First-principles data

Crystal; Space group; Method; Result
VBiSe₄; P2/m; PBE+D3(BJ); "unit cell volume 139.0 Å³; number of formula units Z 1"
MnNaKF₅; C2/m; PBE+U; "unit-cell volume 497.3 Å³; number of formula units Z 4"
AlNaGe₂O₆; P-4; r2SCAN meta-GGA; "unit cell volume 300.2 Å³; number of formula units Z 2"
Pt₅Sr₃Ba; Pbcm; r2SCAN meta-GGA; "cell volume V 1852 Å³; number of atoms in the cell 72"
RuPrSi₂; P2₁/m; SevenNet-0 (machine-learned potential); "unit cell volume (Z = 2) 150.6 Å³; volume per atom 18.82 Å³"
In₂Pd₁₂ZrHf; I4/mmm; r2SCAN meta-GGA; "cell volume 510.2 Å³; number of formula units Z 2"
Pd₂LaEuSb₂; P-3m1; r2SCAN meta-GGA; "unit cell volume 153.8 Å³; number of formula units Z 1"
Cs2RbInI4; P2/m; PET-OMat-S+D3(BJ) (machine-learned potential); unit cell volume (8 atoms) 405.4 Å³
C₁₄H₁₂F₁₂I₂N₂; P-1; PET-MAD-S 1.6+D3(BJ) (machine-learned potential); unit cell volume (Z = 1) 497.3 Å³
Zn₂CdMg₂O₅; Imm2; vdW-DF-C09; "unit cell volume 256.0 Å³; number of formula units Z 2"
W₃Nb₆Ta; P2₁/m; r2SCAN meta-GGA; "volume of the conventional unit cell 345.6 Å³; number of atoms in the cell 20"
Sc₁₀CsTe₁₂; P-3; r2SCAN meta-GGA; "volume of the unit cell 1966 Å³; number of atoms in the cell 69"
Heusler Pd₂MnGe; -; DFT (PBEsol); "volume of the unit cell 229.9 Å³; number of atoms in the cell 16"
V₂Mo₃ZrN₆; P3m1; r2SCAN meta-GGA; "unit cell volume 118.8 Å³; number of formula units Z 1; volume per atom 9.898 Å³"
Al3P2As; P3m1; PBEsol+D3(BJ); volume of the unit cell (Z = 1) 124.8 Å³
Sn₃CoMn₂; Cmmm; r2SCAN meta-GGA; cell volume V (12 atoms) 232.0 Å³
Ir₃VTi₄; I4/mmm; r2SCAN meta-GGA; conventional cell volume (16 atoms) 234.5 Å³
GaGe₂As; R3m; r2SCAN meta-GGA; cell volume (hexagonal axes, Z = 3) 274.4 Å³
Ti3Fe8Si; R3m; r2SCAN meta-GGA; "unit cell volume (hexagonal axes) 465.8 Å³; number of formula units Z 3"
niobium diarsenide; C2/m; rev-vdW-DF2; "unit cell volume 221.5 Å³; number of atoms in the cell 12; volume per atom 18.46 Å³"
ordered Zr₀.₅Ti₀.₅S₁.₅Se₀.₅; P3m1; PBE+D3(BJ); "cell volume 123.9 Å³; number of atoms in the cell 6"
TiSi5Mo2Ru4; I4/mmm; SevenNet-0 (machine-learned potential); "cell volume 318.7 Å³; number of formula units Z 2; volume per atom 13.28 Å³"
VSi₄C₅; P3m1; PET-OMat-S (machine-learned potential); "conventional cell volume 107.3 Å³; number of formula units Z 1"
SrTlB2O6; R-3; MACE-MPA-0 (machine-learned potential); "unit cell volume (hexagonal axes, Z = 3) 407.3 Å³; volume per atom 13.58 Å³"